crystal & space group & case & experiment & functional & remark & result \\
\hline
potassium barium neptunium sulfide KBa2NpS5 & Immm & - & - & r2SCAN+rVV10 & - & field gradient Vzz (K) 1.22 ×10²¹ V/m²; field gradient's asymmetry (K) 0.31; quadrupole coupling size (K) 1.77 MHz; highest NQR line (K) 0.901 MHz; field gradient Vzz (Ba) -7.20 ×10²¹ V/m²; field gradient's asymmetry (Ba) 0.21 \\
Zr2SSe2Te & P3m1 & on the lattice of Sn2SSe2Te & - & r2SCAN+D3(BJ) & - & mean distance to the nearest neighbour 2.691 Å; mean distance from the Zr site to its 6 nearest neighbours 2.721 Å \\
magnesium iron boride MgFeB4 & Cmmm & - & - & r²SCAN & - & mean Bader charge (Mg) 1.72 e; mean Bader charge (Fe) 0.49 e; mean Bader charge (B) -0.55 e \\
RhPt9Zn2 intermetallic & P4/mmm & - & - & r²SCAN & - & volume 15 Å³/atom \\
MnNi2O24P6Ti3 & R3 & - & - & r2SCAN+U & - & computed least direct gap 1.20 eV \\
Sr3Al2Si3O12 & Ia-3d & - & - & r²SCAN & - & hole self-trapping energy 0.85 eV; depth of the self-trapped hole's level 2.31 eV \\
SrRuGe3 & P63/mmc & - & - & r²SCAN & - & sunlight absorbed by an opaque piece 51 %; daylight through a 10 nm film 17 %; width of hyperbolic range 0.00 eV; mean interband ε2 from 800 to 2500 nm 12 \\
copper metagermanate (CuGeO3) & R-3 & - & CuGeO3 (Pmma): bulk modulus = 40 GPa & r²SCAN & - & highest mode slope 2.6 cm-1/GPa; highest mode Gruneisen parameter 0.22; least Gruneisen parameter of modes from 50 cm-1 -3.2; bulk modulus 74 GPa \\
RuPtGa2 & P4/mmm & - & - & PET-OMat-S (machine-learned potential) & - & shear modulus (Hill average) 68.84 GPa; Young's modulus (Hill average) 183.3 GPa; elastic constant C11 267.5 GPa; elastic constant C12 143.3 GPa; elastic constant C13 137.8 GPa; elastic constant C33 261.7 GPa \\
magnesium carbodiimide (MgCN2) & P63/mmc & interstitial Cu & - & r2SCAN with HSE06 band edges & further charges may be stable & zero phonon line (hole capture at charge -1) 3.41 eV; relaxation energy (hole capture at charge -1) 1.08 eV; mean phonon energy (hole capture at charge -1) 106 meV; lower bound on the Huang Rhys factor (hole capture at charge -1) 10.2; classical barrier to nonradiative capture (hole capture at charge -1) 1.27 eV; emission peak if radiative (hole capture at charge -1) 2.34 eV \\
Er2Be2GeO7 & P-421m & - & - & r²SCAN & - & largest n3r 0.61 pm/V; largest n3r over the permittivity along the field 0.05 pm/V \\
gallium(III) antimonide (GaSb) & - & based on the r²SCAN-rVV10 crystal structure & band gap = 0.68 eV (sphalerite, 298 K) & r2SCANh & - & computed band gap 0.9 eV \\